DFT results

Lu<sub>0.625</sub>Bi<sub>0.375</sub>VO<sub>4</sub> (I4<sub>1</sub>/amd), random solid solution
functional: r²SCAN
mean nearest neighbour distances (Lu–O): 2.34 Å
mean nearest neighbour distances (Bi–O): 2.42 Å

Sr<sub>4</sub>Hf<sub>0.714</sub>Ti<sub>2.286</sub>O<sub>10</sub> (I4/mmm), random solid solution
functional: r²SCAN
mean nearest neighbour distances (Hf–O): 2.05 Å
mean nearest neighbour distances (Ti–O): 1.96 Å